DFT results

Within r²SCAN, monoclinic Pd7Zn3 intermetallic (C2/m, monoclinic) is found to have an elastic stiffness constant C11 of 239 GPa, an elastic stiffness constant C12 of 154 GPa, an elastic stiffness constant C13 of 110 GPa, an elastic stiffness constant C22 of 206 GPa, an elastic stiffness constant C23 of 130 GPa and an elastic stiffness constant C33 of 250 GPa.
BaSb2As (C2/m) was studied in r²SCAN+rVV10 (remark: metallic, and in good metals electrons carry most of the heat), where its Pugh's ductility index (B/G) equals 1.71, its P-wave velocity VP equals 3.28 km/s, its transverse sound velocity equals 1.88 km/s, its mean sound velocity vm equals 2.09 km/s, its Debye temperature equals 194 K and its theoretical minimum κL equals 0.38 W/m-K.
Within r²SCAN, tetragonal Zr3Tc2Ga intermetallic (P4/mmm, tetragonal) is found to have a net magnetic moment μ of 0.00 μB per atom.
Within r²SCAN, tetragonal Lu2CoGa8 intermetallic (P4/mmm, tetragonal) is found to have an optical dielectric constant (real part, 633 nm) of -2.1 and an imaginary part of the relative permittivity at 633 nm of 34.
rhombohedral manganese palladium tin antimonide (Mn2Pd4SnSb) (R-3m, rhombohedral) was studied in PBEsol, where its electronic density of states near the Fermi level (within about 0.4 eV) equals 0.483 states/eV per atom, its near-EF spin polarization equals -14.80 % and its max. atomic spin moment ms equals 3.972 Bohr magnetons.
Within r²SCAN+rVV10, a (213) slab of tetragonal AgCuHgGeTe4 (I-4, tetragonal) is found to have a surface formation energy of 0.46 J/m².
tetragonal Ti5ON4 (I4/m, tetragonal) was studied in r²SCAN, where its net magnetic moment μ equals 0.00 μB per atom.
Within r²SCAN shifted to the HSE06 gap+SOC, paraelectric SBT (I4/mmm, tetragonal) is found to have a refractive index at 589 nm (E ⊥ c) of 2.38 and a real part of the refractive index for E ∥ c at 589 nm of 2.31. Measurements on SrBi2Ta2O9 (Cmc21) find a refractive index of 2.25 (film, at 1064 nm).
Within r²SCAN+rVV10, Fm-3m RbF(100) deposited on P-4m2 AlInP2(112) [zincblende (110)], lattice match 3 is found to have a work of separation per unit area of 0.342 J/m², a shortest interatomic distance across the interface of 2.12 Å and an interface dipole potential of -1.65 eV.
hexagonal Zr3Co2AuAl3 intermetallic (P-62m, hexagonal) was studied in r²SCAN, where its net magnetic moment μ equals 0.00 μB per atom.
orthorhombic bismuth magnesium fluoride (BiMgF5) (Immm, orthorhombic) was studied in r²SCAN+SOC, where its r2SCAN+SOC band gap equals 3.42 eV.
orthorhombic PtAg intermetallic (Pmmn, orthorhombic) was studied in mBEEF, where its electronic density of states near the Fermi level (within about 0.2 eV) equals 0.366 states/eV per atom and its ⟨vF⟩ equals 8.720 10⁵ m/s.
Fm-3m TiN(100) on P4/nmm NdSF(001) was studied in r²SCAN+rVV10 with HSE06 band edges (remark: this method failed a lab check: a barrier's change between two metals on one substrate; 4f levels left out), where its electron injection barrier equals -0.42 eV and its hole injection barrier equals 2.47 eV.
Within PBEsol, BeAg2TiS4 (I-42m) (-2% uniaxial strain along [100]) (remark: without LO-TO splitting) is found to have a highest optical phonon frequency at Γ of 484 cm⁻¹.
orthorhombic molybdenum aluminum silicide (Mo12Al3Si) (Pmmm, orthorhombic) was studied in r²SCAN, where its avg. Bader vol. (Mo) equals 16.6 Å³, its avg. Bader vol. (Al) equals 8.4 Å³ and its avg. Bader vol. (Si) equals 15.0 Å³.
rhombohedral PbSrAsBr (R3m, rhombohedral) was studied in rev-vdW-DF2, where its lowest optical phonon frequency at Γ (imaginary shown as negative) equals 61.80 cm⁻¹, its strong optical absorption onset E_onset at 10 μm⁻¹ equals 1.931 eV, its reflectance at 589 nm equals 32.94 %, its refractive index n (λ = 589 nm) equals 3.583, its imaginary refractive index (589 nm) equals 0.608 and its refractive index n (λ = 193 nm) equals 1.056.